Q: What does PBEsol give for Hf4N4RuV (Cm)?
A: The unit cell volume is 245.1 Å³ and the number of atoms in the cell is 20.

Q: What does PBEsol give for bixbyite Al2O3 (Ia-3)?
A: The unit cell volume (Z = 16) is 707.2 Å³.

Task: estimate the r2SCAN result for OSbYZn (P4/nmm).
Answer: unit cell volume (8 atoms) 156.1 Å³

Q: What does r²SCAN+D3(BJ)-ATM give for CsF6LiPd (P312)?
A: The unit cell volume (9 atoms) is 154.9 Å³.

Task: estimate the r2SCAN result for AlPd9Sn2 (P4/mmm).
Answer: unit cell volume 187.0 Å³ and number of formula units Z 1

Task: estimate the r2SCAN result for B4MgTa (Immm).
Answer: unit cell volume (12 atoms) 109.9 Å³

Q: What does PBEsol give for CGeNb3 (Cmcm)?
A: The unit cell volume is 289.2 Å³, the number of atoms in the cell is 20 and the volume per atom is 14.46 Å³.

Task: estimate the PBEsol result for Pt4RuTa (F-43m).
Answer: unit cell volume 379.6 Å³ and number of formula units Z 4

Task: estimate the PBE result for S3SiZn (R3c).
Answer: unit cell volume (hexagonal axes, 30 atoms) 519.8 Å³

Task: estimate the r2SCAN result for CuLiS (Cmcm).
Answer: unit cell volume (Z = 4) 177.3 Å³

Task: estimate the r2SCAN result for Ge3MgNi4Sr2 (P-4m2).
Answer: unit cell volume (10 atoms) 176.9 Å³ and volume per atom 17.69 Å³

Q: What does PBEsol give for MnSb (P63/mmc)?
A: The unit cell volume is 76.26 Å³ and the number of formula units Z is 2.

Q: What does EAM (force field) give for Ag2Au (P-3m1)?
A: The unit cell volume (3 atoms) is 50.65 Å³.

Q: What does r²SCAN+rVV10 give for AgSeTl (Pnma)?
A: The unit cell volume (12 atoms) is 289.1 Å³ and the volume per atom is 24.09 Å³.

Task: estimate the SevenNet-0 (machine-learned potential) result for RuSiTi (P-62m).
Answer: unit cell volume 129.1 Å³ and number of atoms in the cell 9

Task: estimate the optB88-vdW result for CSiSn6 (P3m1).
Answer: unit cell volume (8 atoms) 238.2 Å³ and volume per atom 29.78 Å³